## La3Ir8Sn (R3m)
r²SCAN results
N(E_F) with SOC: 0.83 per eV per atom

## Pr3Mn4Sn4 (Immm)
r²SCAN results
remark: 4f levels left out
N(E_F) with SOC: 0.53 per eV per atom

## La4IrAl (F-43m)
r²SCAN results
N(E_F) with SOC: 1.00 per eV per atom
spin-orbit-corrected cohesive energy E_coh: 4.73 eV/atom

## LaAu6Si2 (P4/mmm)
r²SCAN results
N(E_F) with SOC: 0.36 per eV per atom